First-principles data

## SiPb (#119)
PET-OMat-S (machine-learned potential) results
conventional cell volume (Z = 2): 98.13 Å³

## Zn3ZrO5 (#7)
r²SCAN results
cell volume: 224.8 Å³
number of formula units Z: 2

## vacancy-ordered double perovskite cesium hexaiodotellurate
PBEsol results
unit cell volume (Z = 4): 1564 Å³
volume per atom: 43.46 Å³

## Bi4Te3Se3 (#166)
r2SCAN+rVV10 results
conventional cell volume (hexagonal axes): 1927 Å³
number of formula units Z: 6

## Cd4SSeTe2 (#121)
HSE06 results
unit cell volume (16 atoms): 497.2 Å³
volume per atom: 31.08 Å³

## Cs2CaGeI6 (P4/mmm)
r2SCAN+rVV10 results
volume of the conventional unit cell: 432.7 Å³
number of formula units Z: 1
volume per atom: 43.27 Å³

## B-tantalum(V) oxide
PBEsol results
volume of the conventional unit cell: 335.9 Å³
number of formula units Z: 4

## rock-salt SrS (Fm-3m)
r²SCAN results
cell volume V (Z = 4): 221.3 Å³

## SnGe4Se5 (#160)
PBEsol results
volume of the unit cell (hexagonal axes, 30 atoms): 681.2 Å³
volume per atom: 22.71 Å³

## Rh3Ge (#221)
r²SCAN results
unit cell volume (4 atoms): 55.36 Å³
volume per atom: 13.84 Å³

## SrLaMgIn (F-43m)
r²SCAN results
unit-cell volume: 521.6 Å³
number of atoms in the cell: 16

## PtNi3Sn4 (R3m)
RPBE results
unit cell volume (hexagonal axes): 442.9 Å³
number of atoms in the cell: 24